Computed values

r2SCAN+rVV10 run on Ge4 S1 Se1 Te2 [Pm] finished: unit cell volume = 205.0 Å³, number of formula units Z = 1
SevenNet-l3i5 (machine-learned potential) run on Bi1 Rh1 Se1 [P2₁3] finished: volume of the unit cell (12 atoms) = 260.9 Å³, volume per atom = 21.74 Å³
MACE-MPA-0 (machine-learned potential) run on Pb2 Ru3 Se2 [R3̄m] finished: unit cell volume (hexagonal axes, Z = 3) = 427.9 Å³
r2SCAN+D3(BJ)-ATM run on Ca2SnSe4 [Pbam] finished: cell volume V (Z = 2) = 361.9 Å³
r2SCANh run on cubic LaAlO₃ finished: cell volume (5 atoms) = 54.00 Å³
DFT-PBEsol run on Al1 In3 N4 [Pm] finished: volume of the unit cell = 112.3 Å³, number of formula units Z = 1
PET-MAD-S 1.6 (machine-learned potential) run on ZnTe [F-43m] finished: volume of the unit cell (8 atoms) = 228.3 Å³
DFT-r2SCAN run on Ga6 In1 Sb7 [I4̄m2] finished: unit cell volume = 832.2 Å³, number of formula units Z = 2
r2SCAN+D3(BJ) run on Br1 Cs2 I3 Sn1 [Immm] finished: volume of the unit cell = 685.1 Å³, number of formula units Z = 2
DFT-PBEsol run on Ge2 Pb1 Si20 Sn1 [P1] finished: volume of the unit cell (Z = 1) = 513.7 Å³
DFT-r2SCAN run on Ca1 Cu3 Ni4 O12 [Im3̄] finished: conventional cell volume = 361.6 Å³, number of atoms in the cell = 40
DFT-r2SCAN run on Cl4 Zr1 [P2/c] finished: unit cell volume (10 atoms) = 294.4 Å³
SCAN+rVV10 run on Br6 Mg1 Sb1 Tl1 [P312] finished: cell volume = 303.9 Å³, number of atoms in the cell = 9, volume per atom = 33.77 Å³
DFT-r2SCAN run on As5 S1 Th3 [C2/m] finished: unit cell volume (Z = 4) = 856.4 Å³
DFT-r2SCAN run on As1 Sc3 Te3 [P2₁/m] finished: unit cell volume = 379.2 Å³, number of formula units Z = 2
r2SCAN+rVV10 run on Cr2C [I4/mcm] finished: unit cell volume (Z = 4) = 105.7 Å³
DFT-PBEsol run on SnSi11 [P-4m2] finished: unit cell volume = 253.0 Å³, number of formula units Z = 1, volume per atom = 21.09 Å³
DFT-r2SCAN run on Be1 Cl12 Zr6 [R3̄] finished: conventional cell volume (hexagonal axes) = 1367 Å³, number of formula units Z = 3
DFT-PBEsol run on BaY2S3 [P-3m1] finished: volume of the conventional unit cell = 139.4 Å³, number of atoms in the cell = 6
DFT-r2SCAN run on Hf1 N4 Zn2 Zr1 [Pmc2₁] finished: volume of the unit cell (16 atoms) = 214.9 Å³
DFT-PBEsol run on Sc3MoN4 [P2/c] finished: volume of the unit cell = 169.2 Å³, number of atoms in the cell = 16, volume per atom = 10.58 Å³
MACE-MPA-0 (machine-learned potential) run on Al2 Mn1 Ni1 [P4/mmm] finished: cell volume V = 50.59 Å³, number of formula units Z = 1
DFT-r2SCAN run on Cl2 Cu1 K1 [R3̄m] finished: volume of the unit cell (hexagonal axes) = 424.0 Å³, number of atoms in the cell = 12
vdW-DF3-opt2 run on P-phase NaNbO₃ [Pbcm] finished: conventional cell volume (Z = 8) = 475.2 Å³, volume per atom = 11.88 Å³
rVV10 run on Ge1 Si2 Sn1 [P3m1] finished: cell volume = 100.5 Å³, number of formula units Z = 1
DFT (LDA) run on Br2 Cl4 Hf1 Rb2 [I4/mmm] finished: cell volume V = 492.6 Å³, number of formula units Z = 2, volume per atom = 27.37 Å³
DFT-r2SCAN run on Hf2 Nb1 O8 Ta1 [Cmm2] finished: cell volume = 293.5 Å³, number of formula units Z = 2, volume per atom = 12.23 Å³
CHGNet 0.3.0 (machine-learned potential) run on Ba1 Ca1 Ir2 O8 [C2] finished: unit-cell volume = 387.8 Å³, number of atoms in the cell = 24
GFN1-xTB (tight binding) run on Bi6 S2 Te7 [C2/m] finished: unit cell volume (Z = 2) = 853.3 Å³
DFT-HSE06 run on Mn3 Nb2 Si1 [R3̄m] (remark: doubtful) finished: conventional cell volume (hexagonal axes, 18 atoms) = 279.8 Å³
DFT-PBEsol run on Bi1 Lu1 O4 [P2₁/c] finished: unit-cell volume (Z = 4) = 310.3 Å³
OFR2 run on Al6 Au1 Sr1 [P4/mmm] finished: cell volume V (8 atoms) = 161.4 Å³